Calculated properties

compound & space group & case & functional & remark & result & expt. \\
\hline
ScAl3N4 & P3m1 & - & PET-MAD-S 1.6 (machine-learned potential) & - & cell volume per atom 11 A^3/atom & - \\
L12 MnPd$_3$ & - & - & DFT (PBE) & - & ΔE$_f$ -0.2 eV/atom & - \\
monoclinic Rb$_2$HgI$_4$ & P2$_1$ & - & r2SCAN+rVV10 & - & cell volume per atom 45 A^3/atom & - \\
orthorhombic TlAuSe & Cmcm & - & vdW-DF-cx & - & mass per unit volume 9.63 g/cm^3; energy relative to competing phases 54 meV per atom & - \\
monoclinic Sr$_5$Co$_2$Fe$_2$O$_{11}$ & Cm & - & r2SCAN+U & - & calculated energy band gap 0.8 eV & - \\
cubic CaPt$_3$S$_4$ & Pm$\bar{3}$n & - & DFT (r2SCAN) & - & bulk modulus B$_0$ 130 GPa & - \\
Al & I4/mmm & - & DFT (PBEsol) & - & DOS near E$_F$ (about ±0.4 eV) 0.395 states/eV per atom; modulus of rigidity (Hill average) 31.96 GPa; E$_{Hill}$ 84.88 GPa; second-order elastic constant C$_{11}$ 134.3 GPa; second-order elastic constant C$_{12}$ 55.47 GPa; second-order elastic constant C$_{13}$ 62.35 GPa & Al (Fm-3m): Young's modulus = 68 GPa (wrought/cast); Al (fcc, Fm-3m): shear modulus = 25 GPa (298 K) \\
Na4Ni3F12 & R-3 & - & r2SCAN+U & - & mass per unit volume 3.65 g/cm^3; energy relative to competing phases 29 meV per atom & - \\
tetragonal Li$_2$ZnCl$_4$ (lithium tetrachlorozincate) & I$\bar{4}$2m & - & r2SCAN, for one domain at 0 K & - & abs(d$_{33}$) 0.0 pC/N & - \\
hexagonal Ba$_3$Ca$_3$TlBi$_2$ & P$\bar{6}$2m & - & r2SCAN+rVV10 & - & mass per unit volume 5.58 g/cm^3; energy relative to competing phases -7 meV per atom; E$_{coh}$ 3.16 eV/atom; total density of states (TDOS) at E$_F$ 0.73 per eV per atom & - \\
tetragonal Zr$_2$Co$_2$BiSb & P$\bar{4}$m2 & - & hybrid DFT (HSE06) & - & calculated energy band gap 1.4 eV & - \\
rhombohedral InGaO$_3$ & R3m & temperature: 300, carriers: electrons, doping: 19 & DFT (r2SCAN) & - & electron mobility μ$_e$ at 300 K along the second-highest-mobility axis (AMSET) 357 cm²/Vs; fraction of electron scattering due to polar phonons in the pure crystal at 300 K 96 %; AMSET-calculated mobility at 300 K for an electron concentration of 10¹⁹ cm⁻³ 205 cm²/Vs; electrical conductivity at an electron concentration of 10¹⁹ cm⁻³ and 300 K (AMSET) 328 S/cm; ZT at optimal n-type doping (T = 300 K, assumed κ$_L$) 0.10; electron deformation potential 6.8 eV & - \\
B4 magnesium selenide & - & -2% biaxial strain in the (0001) plane & DFT (PBEsol) & - & a 4.135 Å; c 6.917 Å; mass per unit volume 3.349 g/cm^3; nearest-neighbor distance averaged over all atoms 2.548 Å; shortest Se–X distance (X in the first shell) 2.548 Å; maximum first-shell Se–neighbour separation r$_{max}$ 2.568 Å & unstrained MgSe (hexagonal, P63mc): a = 4.145, c = 6.723 Å; unstrained MgSe (rock salt, Fm-3m): density = 4.21 g/cm³ \\
rhombohedral lanthanum aluminate & - & -0.5% biaxial strain in the (0001) plane & DFT (PBEsol) & without LO-TO splitting & highest Γ-point phonon frequency 764 cm⁻¹ & - \\
Sr2CrRuO6 & Cmc2_1 & - & r2SCAN+U & - & mass per unit volume 5.68 g/cm^3; energy relative to competing phases 31 meV per atom & - \\
monoclinic NaH$_2$S(SeH) & P2$_1$ & - & DFT (r2SCAN) & - & ε$_∞$ (r2SCAN) 3.30 & - \\
3R-molybdenum disulfide & - & two-dimensional (2D) nanosheet, 1 layer & DFT (LDA) & - & cleaving energy 0.4 J/m² & - \\
tetragonal ZrZnGa$_2$ & P4/mmm & - & DFT (r2SCAN) & - & magnetic moment 0.0 Bohr magnetons per atom & - \\
orthorhombic SrMg$_2$Pd & Cmcm & - & r2SCAN, from the optical spectrum & - & free-carrier plasma frequency ω$_p$ 4.53 eV & - \\
InSb & Pmmn & -2% uniaxial strain along [010] & DFT (PBE) & - & calculated energy band gap 0.0 eV & unstrained InSb (cubic, F-43m): band gap = 0.18 eV (300 K) \\
monoclinic YNbO$_4$ (yttrium niobate) & P2$_1$/c & - & PET-OMat-S (machine-learned potential) & - & lowest ω$_{opt}$(Γ) (< 0 if imaginary) -153.6 cm⁻¹ & - \\
tetragonal LiHg$_2$InTe$_4$ & I$\bar{4}$2m & - & r2SCAN+rVV10 & - & elastic shear modulus 12 GPa; elastic modulus 33 GPa & - \\
Si: the Si(001) surface with 4 O added, structure ec4474 & - & - & PBEsol & - & total energy change from the initial state -0.44 eV & - \\
rock-salt calcium telluride & - & - & revPBE & - & orientationally averaged effective hole mass (harmonic average) 0.319 m_e & - \\